Computed values

| Crystal | Space group | Case | Method | Remark | Result |
|---|---|---|---|---|---|
| Tl4CdHgSe4 | P2/m | - | GLLB-SC | - | hole effective mass mh* harmonically averaged over directions 1.450 m_0 |
| Zn3SnS2F6 | P-3m1, No. 164 | - | DFT-r2SCAN | - | bulk/shear modulus ratio 1.82; longitudinal acoustic velocity 4.16 km/s; shear wave velocity 2.35 km/s; average speed of sound 2.61 km/s; θ_Debye 314 K; minimum phonon thermal conductivity 0.81 W/m·K |
| Sc5Au4Ga | P4/mmm, No. 123 | - | DFT-r2SCAN | - | C11 143 GPa; C12 88.4 GPa; C13 95.3 GPa; C33 136 GPa; C44 56.1 GPa; C66 56.9 GPa |
| KMo2O2(PO4)(P2O7) | C2/c, No. 15 | - | r²SCAN+U | - | E_above_hull 0.0 meV/atom; mass density 3.25 g cm⁻³ |
| Zr3SSe5 | P3m1, No. 156 | pressurized to 1 GPa | PET-OMAD-S+D3(BJ) (machine-learned potential) | without LO-TO splitting | top zone-centre optical mode 332 1/cm |
| Cu2In2Sb | C2/m, No. 12 | - | DFT-PBEsol | - | shortest interatomic contact 2.421 Å |
| C14 TbOs2 | - | Mössbauer hyperfine parameters of 189Os | DFT-r2SCAN | - | site-averaged isomer shift δIS referenced to a ¹⁸⁹Ir source -1.40 mm/s |
| Sr2N2Cl | C2/c, No. 15 | - | PET-OMAD-S (machine-learned potential) | - | K0 46 GPa |